Calculated properties

| Compound | Space group | Functional | Reflectance (λ = 450 nm) [%] | Reflectance (λ = 550 nm) [%] | Reflectance (λ = 633 nm) [%] | Reflectance (λ = 650 nm) [%] |
|---|---|---|---|---|---|---|
| tetragonal NbNiZn2 | P4/mmm, No. 123 | r²SCAN | 56 | 44 | 43 | 43 |
| tetragonal MgHf2Zr | P4mm, No. 99 | r²SCAN | 55 | 59 | 60 | 61 |
| cubic LaScGa2 | Fm-3m, No. 225 | r²SCAN | 53 | 60 | 62 | 61 |
| Sr4FeSnO8 | P4/mmm | r2SCAN+U | 18 | 14 | 13 | 13 |
| orthorhombic Mg7Ag2Au2 | Imm2, No. 44 | r²SCAN | 70 | 72 | 71 | 72 |
| rhombohedral Sr2Pd6GaAs | R-3m, No. 166 | r²SCAN | 50 | 50 | 49 | 49 |
| tetragonal SrRh2GaGe | P4/nmm, No. 129 | r²SCAN | 52 | 55 | 57 | 59 |
| Sr2NiAg | Amm2 | r²SCAN | 54 | 55 | 54 | 55 |
| tetragonal ScCoIrB2 | I-4m2, No. 119 | r²SCAN | 48 | 53 | 51 | 51 |
| MgZrTi2N | P4/mmm | r²SCAN | 48 | 52 | 51 | 52 |
| tetragonal Zr2MnFe | P4/mmm, No. 123 | r²SCAN | 47 | 46 | 47 | 48 |
| Sn6AsSe3S2 | C2/m | r2SCAN+rVV10 | 67 | 63 | 58 | 57 |
| orthorhombic NbRu6In5 | Cmmm, No. 65 | r²SCAN | 53 | 50 | 48 | 47 |
| orthorhombic HfNiPd | Amm2, No. 38 | r²SCAN | 47 | 49 | 49 | 49 |
| hexagonal Sc6CuSe2 | P-62m, No. 189 | r²SCAN | 39 | 50 | 53 | 53 |
| cubic MnRu2As | Fm-3m, No. 225 | r²SCAN | 51 | 50 | 47 | 47 |